DFT results

formula	space group	theory	result
TiSiC$_2$	P3m1	SevenNet-l3i5 (machine-learned potential)	volume of the conventional unit cell (Z = 4) 188.0 Å³
Mg$_2$Ga$_2$(CN$_2$)$_5$	P-1	r²SCANh	volume of the unit cell 419.5 Å³; number of formula units Z 2
rock-salt strontium selenide	-	PBE+D3	conventional cell volume (8 atoms) 239.8 Å³
Bi$_2$SnGeSb$_2$Te$_8$	Pm	r²SCAN+rVV10	unit cell volume (14 atoms) 457.0 Å³; volume per atom 32.64 Å³
Ti$_4$In$_2$Sn$_5$Ge	Cm	r2SCAN	cell volume 489.2 Å³; number of formula units Z 2; volume per atom 20.38 Å³
cubic cadmium telluride	-	Stillinger-Weber (force field)	unit cell volume (8 atoms) 275.4 Å³
BeNaAgSiSe4	I-4	SCAN+rVV10	unit-cell volume (16 atoms) 360.1 Å³
Nb$_2$TiMoC$_4$	I-4m2	r2SCAN	cell volume V 171.7 Å³; number of atoms in the cell 16
HfWCN	R3m	PET-OMat-S (machine-learned potential)	conventional cell volume (hexagonal axes, Z = 3) 134.5 Å³
Pt3Ag	R-3m	MACE-MPA-0 (machine-learned potential)	unit cell volume (hexagonal axes) 190.6 Å³; number of formula units Z 3
MoPt2Ag	P4/mmm	r²SCAN+SOC	unit-cell volume 62.60 Å³; number of formula units Z 1
scheelite SrWO4	I41/a	WC	volume of the conventional unit cell 346.1 Å³; number of atoms in the cell 24
NiPt$_2$Cu$_2$	C2/m	r2SCAN	volume of the conventional unit cell 130.1 Å³; number of formula units Z 2
Cd$_3$Mg$_2$Se$_5$	Imm2	PET-OMAD-S (machine-learned potential)	cell volume V 546.5 Å³; number of formula units Z 2; volume per atom 27.33 Å³
LiAg2PS4	I-42m	PET-OMat-S (machine-learned potential)	unit cell volume (Z = 2) 346.3 Å³
Ba$_2$ScBiO$_6$	P4/mmm	PBE	volume of the unit cell 154.8 Å³; number of formula units Z 1; volume per atom 15.48 Å³
thallium indium disulfide-III	-	r²SCAN+rVV10	unit cell volume 189.8 Å³; number of formula units Z 2; volume per atom 23.73 Å³
CsDyCdSe3	Cmcm	HSEsol	cell volume V 737.3 Å³; number of formula units Z 4
In$_2$GaPAs$_2$	Imm2	PBEsol	volume of the unit cell 303.5 Å³; number of formula units Z 2; volume per atom 25.29 Å³
NbMnAuSnSi	C2/m	r2SCAN	volume of the conventional unit cell (160 atoms) 2834 Å³
Sn$_3$GeC$_4$	Pm	PET-OMat-S (machine-learned potential)	cell volume V 127.0 Å³; number of formula units Z 1
CsTh$_2$Te$_3$	P-3m1	r2SCAN	unit cell volume (6 atoms) 227.5 Å³
Hf2Au3Cu	P4mm	PBEsol	unit-cell volume 103.3 Å³; number of atoms in the cell 6
Cu6In3Al2GaO12	P-31m	BLYP	cell volume V (24 atoms) 313.6 Å³; volume per atom 13.07 Å³